Computed values

DFT (PBEsol) gives Zr3Ta3CN2 (P3m1) (on the lattice of Ta3Nb3CN2) a near-Fermi-level density of states (DOS, window half-width ≈ 0.2 eV) of 0.542 states/eV per atom. HSE06 hybrid DFT gives the (110) surface plane of Al5AgNi4 (P4/mmm) (8.1 Å film) a near-Fermi-level density of states (DOS, window half-width ≈ 0.2 eV) of 0.332 states/eV per atom. DFT (PBEsol) predicts that CaScS2 (P63/mmc) has a near-Fermi-level density of states (DOS, window half-width ≈ 0.2 eV) of 0.410 states/eV per atom, an arithmetic mean of the Voigt and Reuss shear moduli of 52.49 GPa, a Hill Young's modulus EH of 129.7 GPa, an elastic constant C11 of 143.4 GPa, an elastic constant C12 of 45.95 GPa and an elastic constant C13 of 50.45 GPa. r²SCAN+rVV10 gives BiZr2Sc2Sb (I4mm) a near-Fermi-level density of states (DOS, window half-width ≈ 0.2 eV) of 0.970 states/eV per atom. DFT (PBEsol) predicts that HgBa5 (C2/m) has a near-Fermi-level density of states (DOS, window half-width ≈ 0.2 eV) of 1.223 states/eV per atom, an arithmetic mean of the Voigt and Reuss shear moduli of 8.32 GPa, a Hill Young's modulus EH of 20.05 GPa, a VRH Poisson's ratio of 0.205, a vL (polycrystal) of 2.128 km s⁻¹ and a transverse sound velocity vt of the polycrystalline aggregate of 1.296 km s⁻¹. r2SCAN meta-GGA gives Cu2Rh3 (R-3m) a near-Fermi-level density of states (DOS, window half-width ≈ 0.2 eV) of 1.033 states/eV per atom, an arithmetic mean of the Voigt and Reuss shear moduli of 105.9 GPa, a Hill Young's modulus EH of 274.7 GPa, an elastic constant C11 of 404.0 GPa, an elastic constant C12 of 145.8 GPa and an elastic constant C13 of 137.8 GPa. DFT-LDA predicts that Y3AsBi2 (P-3m1) has a near-Fermi-level density of states (DOS, window half-width ≈ 0.2 eV) of 0.182 states/eV per atom. DFT (PBEsol) predicts that FeCrH (Pmma) (-0.75% biaxial strain in the (100) plane) has a near-Fermi-level density of states (DOS, window half-width ≈ 0.2 eV) of 0.762 states/eV per atom, an E(ε) − E(0) of 1.649 meV per atom and an average in-plane stress (tensile positive) of -4.696 GPa. DFT-LDA gives Cu2RhBa (R3m) a near-Fermi-level density of states (DOS, window half-width ≈ 0.2 eV) of 0.498 states/eV per atom and a mean Fermi velocity ⟨vF⟩ of 5.021 10⁵ m/s. MS0 gives Y2IrCuC (P4/mmm) a near-Fermi-level density of states (DOS, window half-width ≈ 0.2 eV) of 0.286 states/eV per atom. MS-PBEl gives NiCuAl2 (Imm2) a near-Fermi-level density of states (DOS, window half-width ≈ 0.2 eV) of 0.390 states/eV per atom and a mean Fermi velocity ⟨vF⟩ of 6.543 10⁵ m/s. BEEF-vdW predicts that the (11-20) surface of SrLaPt2As2 (P-3m1) (6.4 Å film) has a near-Fermi-level density of states (DOS, window half-width ≈ 0.2 eV) of 0.917 states/eV per atom. MS-PBEl gives AlNi2 (I4/mmm) a near-Fermi-level density of states (DOS, window half-width ≈ 0.2 eV) of 0.640 states/eV per atom and a mean Fermi velocity ⟨vF⟩ of 3.720 10⁵ m/s. r²SCAN+SOC gives TaNi5 (P-62m) (-1.5% uniaxial strain along [0001]) a near-Fermi-level density of states (DOS, window half-width ≈ 0.2 eV) of 0.730 states/eV per atom, an E(ε) − E(0) of 2.552 meV per atom and a uniaxial normal stress (compression negative) of -4.792 GPa. r²SCAN+SOC gives Mo3VN4 (P-3m1) a near-Fermi-level density of states (DOS, window half-width ≈ 0.2 eV) of 0.405 states/eV per atom. DFT (PBEsol) gives the (110) surface plane of AlZnY2 (P4/mmm) (5.0 Å film) (remark: doubtful) a near-Fermi-level density of states (DOS, window half-width ≈ 0.2 eV) of 1.117 states/eV per atom. r2SCAN meta-GGA gives Pt2Si (I4/mmm) (-2% uniaxial strain along [110]) a near-Fermi-level density of states (DOS, window half-width ≈ 0.2 eV) of 0.227 states/eV per atom, a mean Fermi velocity ⟨vF⟩ of 11.68 10⁵ m/s, an E(ε) − E(0) of 7.691 meV per atom and a uniaxial normal stress (compression negative) of -8.157 GPa. WC predicts that Al4CuCoTi2 (R-3m) has a near-Fermi-level density of states (DOS, window half-width ≈ 0.2 eV) of 0.826 states/eV per atom. DFT (PBEsol) predicts that the (110) surface of ScTi2Co3 (P4/mmm) (8.4 Å film) has a near-Fermi-level density of states (DOS, window half-width ≈ 0.2 eV) of 0.723 states/eV per atom and a largest local spin magnetic moment μ_spin of 0.000 μ_B. DFT (PBEsol) predicts that In4NPAs2 (P3m1) has a near-Fermi-level density of states (DOS, window half-width ≈ 0.2 eV) of 0.107 states/eV per atom. r2SCAN meta-GGA predicts that Au2InGa2 (P63/mmc) has a near-Fermi-level density of states (DOS, window half-width ≈ 0.2 eV) of 0.312 states/eV per atom. PBEsol+D3(BJ)-ATM predicts that the (010) surface plane of AuV (P2_1/m) (8.2 Å film) has a near-Fermi-level density of states (DOS, window half-width ≈ 0.2 eV) of 0.787 states/eV per atom. OFR2 predicts that W3Ta5 (R32) (+1% uniaxial strain along [0001]) has a near-Fermi-level density of states (DOS, window half-width ≈ 0.2 eV) of 1.069 states/eV per atom. DFT (PBEsol) gives ZrV2C (Cmcm) (on the lattice of TaV2C) a near-Fermi-level density of states (DOS, window half-width ≈ 0.2 eV) of 0.748 states/eV per atom.